Within r2SCAN meta-GGA, Ag₇Cu₂ in I4/mmm, no. 139 is found to have an ωp of 8.66 eV, an RMS Fermi velocity of 13.2 ×10⁵ m/s, a product of resistivity and mean free path of 8.84 ×10⁻¹⁶ Ω m², a smallest intraband plasma frequency of 8.59 eV, a maximum plasma frequency of 8.82 eV and a ρλ along the most favorable axis of 8.73 ×10⁻¹⁶ Ω m². Pd₆Y₂P₃ in P31m, no. 157 was studied in HSE06 hybrid DFT, where its density of electronic states g(E) within roughly 0.4 eV on either side of the Fermi level equals 0.360 states/eV per atom. Within rVV10, Mo₂WS₅Te in P3m1, no. 156 ((0001) biaxial strain, ε = +0.5%) is found to have an elastic strain energy of 0.670 meV atom⁻¹ and an average in-plane stress (tensile positive) of 1.093 GPa. ordered NaIn₁.₅Ga₀.₅Br₃ in C2/m, no. 12 was studied in r²SCAN+rVV10, where its first-neighbor distance r(Na–Br) equals 2.92 Å, its first-neighbor distance r(Ga–Br) equals 3.06 Å and its first-neighbor distance r(In–Br) equals 3.13 Å.